- trigonal ordered In0.5Al0.5As [P3m1], biaxially strained by -1% in the (11-20) plane: DD-RSH-CAM calculated energy band gap 1.4 eV